DFT results

At the RPBE level, La3Pt4In7(112) (space group C2/m) shows an energy of hydrogen adsorption with the revised Perdew–Burke–Ernzerhof (RPBE) functional of -0.20 eV.
According to RPBE, ZnTi3N2(10-10) (space group P6_3/mmc) (slab: large) has an energy of hydrogen adsorption with the revised Perdew–Burke–Ernzerhof (RPBE) functional of -0.833 eV.
At the RPBE level, the (105) surface of Fe3Pt2 (space group I4/mmm) shows an energy of hydrogen adsorption with the revised Perdew–Burke–Ernzerhof (RPBE) functional of -0.50 eV.
At the RPBE level, TiTa3(001) (space group Cmmm) (slab: large) shows an energy of hydrogen adsorption with the revised Perdew–Burke–Ernzerhof (RPBE) functional of -0.95 eV, an energy of nitrogen adsorption with the revised Perdew–Burke–Ernzerhof (RPBE) functional of -3.17 eV and a RPBE adsorption energy difference E_ads(H) − E_ads(N) of 2.22 eV.
At the RPBE level, ordered GaSb0.5As0.5 (space group I-42d) shows an energy of hydrogen adsorption with the revised Perdew–Burke–Ernzerhof (RPBE) functional of 0.76 eV.
According to RPBE, Ni3Sn-type Ni3In(0001) has an energy of hydrogen adsorption with the revised Perdew–Burke–Ernzerhof (RPBE) functional of -0.66 eV.
According to RPBE, the (01-12) surface of Hf3Zr5N8 (space group R-3m) has an energy of hydrogen adsorption with the revised Perdew–Burke–Ernzerhof (RPBE) functional of -0.25 eV.